{"formula": "Ag-Ga-Sn compound Ag6Ga2Sn", "sg": "C2/c, #15", "xc": "DFT (r2SCAN)", "N(EF) including spin-orbit coupling [per eV per atom]": 0.26}
{"formula": "alpha-quartz GeO2", "sg": "P3121", "case": "Mg on Ge's site", "xc": "DFT (r2SCAN)", "ε(-2/-1) − Ev [eV]": 2.12}
{"formula": "BaPtBi", "sg": "Imma", "xc": "r2SCAN+rVV10", "intraband plasma frequency [eV]": 4.04, "square root of the mean-square Fermi velocity [×10⁵ m/s]": 7.07, "ρλ [×10⁻¹⁶ Ω m²]": 23.7, "ħω_p,min [eV]": 1.18, "largest intraband plasma frequency [eV]": 5.35, "ρλ product along the best axis [×10⁻¹⁶ Ω m²]": 14.7}
{"formula": "ZrSn2", "sg": "Fddd", "case": "(001) surface, ending in ZrSn2 over ZrSn2", "xc": "DFT (r2SCAN)", "scalar surface stress ½ Tr f (positive if tensile) [N/m]": 2.5}
{"formula": "Sn2PtSe6", "sg": "C2/m", "case": "sheet, 2 layers", "xc": "HISS+SOC", "remark": "doubtful: this k-mesh is coarse for a metal", "VBM depth below vacuum [eV]": 6.44}
{"formula": "sodium palladium phosphide Na6PdP2", "sg": "R-3m, #166", "xc": "DFT (r2SCAN)", "Pd 4d orbital occupancy per atom": 9.6, "VBM-referenced center of mass of the occupied Pd 4d partial DOS [eV]": -2.35, "P 3p orbital occupancy per atom": 4.6, "VBM-referenced center of mass of the occupied P 3p partial DOS [eV]": -1.89}
{"formula": "face-centered cubic Pt(100) on a tetragonal SnF4(001) substrate", "xc": "r2SCAN+rVV10", "shortest nearest-neighbor distance across the interface [Å]": 2.76, "interface dipole potential step ΔV [eV]": -1.29}
{"formula": "LaMgAuP2", "sg": "P3m1", "case": "holes", "xc": "r2SCAN + SOC", "remark": "The undoped crystal's own electrons and holes change the coefficient by 10 μV/K or more up to 10¹⁸ per cm³ at 600 K and up to 10¹⁹ at 900 K, and the second set's often at heavier doping and lower temperature too. Those values hang on the gap, and on giving electrons and holes the same relaxation time. r2SCAN usually makes a gap too narrow. HSE06 gives these bands a gap of 0.81 eV", "maximum power factor per unit relaxation time (PF/τ) at 300 K [×10¹⁰ W/(m K² s)]": 5.8, "maximum power factor per unit relaxation time (PF/τ) at 600 K [×10¹⁰ W/(m K² s)]": 17, "maximum power factor per unit relaxation time (PF/τ) at 900 K [×10¹⁰ W/(m K² s)]": 30}
{"formula": "Li4Ag2PoTe2", "sg": "P-3m1, #164", "xc": "r2SCAN+D4", "B0 [GPa]": 35}
{"formula": "GeSnC", "sg": "Fdd2, #43", "xc": "DFT (r2SCAN)", "unit-cell edge length a [Å]": 5.099, "b-axis length [Å]": 5.101, "unit-cell parameter c [Å]": 17.05, "mass per unit volume [g/cm3]": 6.091, "average nearest-neighbour interatomic distance [Å]": 2.119}
{"formula": "Rh-Cu-Zn-Ga compound RhCuZnGa", "sg": "Pmmm, #47", "xc": "DFT (r2SCAN)", "magnitude of e²qQ/h at the Ga site [MHz]": 18.9, "highest NQR transition frequency for Ga [MHz]": 9.66}
{"formula": "PdCrPaO6", "sg": "P-31c", "xc": "DFT (r2SCAN)", "Pd 4d orbital occupancy per atom": 7.9, "VBM-referenced center of mass of the occupied Pd 4d partial DOS [eV]": -4.48, "Cr 3d orbital occupancy per atom": 4.0, "VBM-referenced center of mass of the occupied Cr 3d partial DOS [eV]": -2.12, "Pa 6d orbital occupancy per atom": 1.5, "VBM-referenced center of mass of the occupied Pa 6d partial DOS [eV]": -4.42}